Computed values

- BiMoO4 [P21/c]: r2SCAN+rVV10 crystallographic density Dx 7.60 g cm⁻³, energy relative to competing phases 49 meV atom⁻¹, energy of cohesion 5.17 eV/atom